Co4Fe4CO [Pmmm] by PBEsol (remark: another spin order may be lower) => magnetic moment per formula unit 15.11 μB
AlAsO4 [Cmmm] by r²SCAN+rVV10 => total magnetic moment 0.00 μB per formula unit
La2Fe4AsPN2 [Amm2] by N12-SX (remark: another spin order may be lower) => net magnetic moment 12.63 μB per formula unit
Mn3N2 [I4/mmm] by r²SCAN (remark: not the ground state) => total magnetic moment 8.90 μB per formula unit
Y2FeCrO6 [P2_1/c] by r²SCAN+U => net magnetic moment 2.0 μB per formula unit
Zr6AuBi2 [P-62m] by r²SCAN+rVV10 => magnetic moment per formula unit 0.00 μB
NaMnSb [P4/nmm] by r²SCAN+rVV10 => magnetic moment 0.00 μB per formula unit
AgPN2 [I-4m2] by r²SCAN+rVV10 => magnetic moment 0.00 μB/formula unit
La2Ni3O9 [R-3m] by r²SCAN+U => net magnetisation per formula unit 0.00 Bohr magnetons
La2CoAlO6 [P4/mmm] by r²SCAN (remark: another spin order may be lower) => magnetic moment per formula unit 2.01 μB
Li2CoCrO4 [Imma] by r²SCAN => total magnetic moment per formula unit 0.00 μB
CeZnGe [P6_3/mmc] by r²SCAN (remark: the magnetic order is undecided) => magnetic moment per formula unit 0.00 μB
FeGa2Se4 [P-42m] by r²SCAN => total magnetic moment 0.00 μB/formula unit
ZrOs2 [P63/mmc] by r²SCAN => net magnetic moment 0.00 μB/formula unit
Co2ZrPt2 [I4/mmm] by r²SCAN (remark: another spin order may be lower) => net moment per formula unit 3.54 μB
orthorhombic perovskite TmFeO3 by B3LYP (remark: in its own antiferromagnetic order; 4f moments left out) => total spin moment 0.00 μB/formula unit